Compound  Symmetry  Case  Functional  Remark  Result
Ir$_{3}$Ni  Pmmm  neutral Ni-on-Ir antisite defect (next to 10 Ir and 2 Ni), Ir-rich environment, 32 atoms per supercell  r2SCAN+SOC  doubtful: it includes the strain energy of another functional's geometry  defect formation energy 0.2 eV
Ca$_{3}$Mg$_{2}$Ga$_{4}$  C2/m  -  r2SCAN meta-GGA  -  mean Bader basin volume (Ca) 15.7 Å³; mean Bader basin volume (Mg) 9.4 Å³; mean Bader basin volume (Ga) 37.6 Å³
InPSe3S  P1  holes  HSE06+SOC  -  Seebeck coefficient at 600 K (doping 1e+18 per cm³) 615 μV/K; Seebeck coefficient at 600 K (doping 1e+19 per cm³) 420 μV/K; Seebeck coefficient at 600 K (doping 1e+20 per cm³) 245 μV/K; Seebeck coefficient at 600 K (doping 1e+21 per cm³) 130 μV/K
Sr2ZnN2  I4/mmm  Li on Sr's site, in the growth that favours it most  r2SCAN with HSE06 band edges  -  formation energy with Fermi level at valence band top (charge +1) 2.79 eV; formation energy with Fermi level at valence band top (charge 0) 2.72 eV; formation energy with Fermi level at valence band top (charge -1) 2.79 eV
ScPtP  P$\bar{6}$m2  -  HSE06 hybrid DFT  without LO-TO splitting  top optical phonon 362 cm-1
UO$_{3}$  P4/mbm  -  HSE06 hybrid DFT  -  net moment 0.0 μB/atom
Ni$_{2}$SiGe  Fm$\bar{3}$m  at p = 12 GPa  r2SCAN meta-GGA  -  density of states within about 0.2 eV of the Fermi level 0.304 states/eV per atom; mean Fermi velocity 6.885 10⁵ m/s
Ba2CuWO6  C2/m  -  r2SCAN meta-GGA  -  elastic constant (C11) 170 GPa; elastic constant (C12) 71.2 GPa; elastic constant (C13) 58.7 GPa; elastic constant (C22) 217 GPa; elastic constant (C23) 71.4 GPa; elastic constant (C33) 200 GPa